Simulation summary

Rh2Ga in No. 62 | DFT-r2SCAN (remark: metallic, and in good metals electrons carry most of the heat) | B/G: 2.59 | compressional wave velocity: 5.55 km/s | transverse sound velocity: 2.80 km/s | mean sound velocity vm: 3.14 km/s | Debye characteristic temperature: 391 K | κ_min: 1.1 W/m-K
chalcopyrite MgSnSb2, mobile electrons | r2SCAN + SOC (remark: The undoped crystal's own electrons and holes change the coefficient by 10 μV/K or more up to 10¹⁸ per cm³ at 900 K, and the second set's often at heavier doping and lower temperature too. Those values hang on the gap, and on giving electrons and holes the same relaxation time. r2SCAN usually makes a gap too narrow. HSE06 gives these bands a gap of 0.85 eV) | 300 K Seebeck coefficient when doped to 1e+18 carriers per cubic centimeter: -277 uV/K | 300 K Seebeck coefficient when doped to 1e+19 carriers per cubic centimeter: -176 uV/K | 300 K Seebeck coefficient when doped to 1e+20 carriers per cubic centimeter: -104 uV/K | 300 K Seebeck coefficient when doped to 1e+21 carriers per cubic centimeter: -45 uV/K
SnTaO3 in C2, holes | HSE06 + SOC | 600 K Seebeck coefficient when doped to 1e+18 carriers per cubic centimeter: -62 uV/K | 600 K Seebeck coefficient when doped to 1e+19 carriers per cubic centimeter: 21 uV/K | 600 K Seebeck coefficient when doped to 1e+20 carriers per cubic centimeter: 102 uV/K | 600 K Seebeck coefficient when doped to 1e+21 carriers per cubic centimeter: 48 uV/K
Y4Al6O15 in C2/c | DFT-r2SCAN | magnetic moment: 0.00 μB per atom
GdYO2Br2 in No. 99 | r2SCAN+rVV10 shifted to the HSE06 gap | direct absorption onset at α = 1 μm⁻¹: 5.74 eV | calculated absorption onset relative to the band gap: 0.14 eV | direct absorption onset at α = 10 μm⁻¹: 6.07 eV | α_dir(589 nm): 0.00 per μm | ideal solar cell efficiency η (thickness L = 0.5 μm, direct absorption): 0.0 %
B2 VRu, at 16 GPa | DFT (LDA) | calculated energy gap: 0.00 eV; vs measured: VRu (CsCl type, Pm-3m) at ambient pressure: band gap = 0 eV (a metal, no gap)
Ni4PtSn in P6/mmm | DFT-r2SCAN | DOS(EF): 1.14 per eV per atom
Zr6CO2N3 in No. 12 | DFT-r2SCAN | real dielectric function ε1(633 nm): -16 | imaginary relative permittivity (2nk) at 633 nm: 9.7
BaYCu10 in No. 47 | DFT-r2SCAN | EFG tensor eigenvalue Vzz for Ba: 13.8 ×10²¹ V/m² | ηQ(Ba): 0.03 | magnitude of the Ba quadrupole coupling constant: 79.0 MHz | maximum barium nuclear quadrupole resonance (NQR) frequency: 39.5 MHz | EFG tensor eigenvalue Vzz for Y: 6.13 ×10²¹ V/m² | ηQ(Y): 0.40
WC in Fm-3m | SCAN | DOS near EF (about ±0.2 eV): 0.515 states/eV per atom | avg. Fermi velocity vF: 7.691 10⁵ m/s | energy relative to the WC-type phase: 529.6 meV atom⁻¹
Li2In2SiSe6 in Cc | r2SCAN+rVV10 | magnetic moment: 0.00 μB per atom
Ni3Ge4 in No. 12 | DFT-r2SCAN | mean imaginary part of the interband dielectric function from 800 to 2500 nm: 38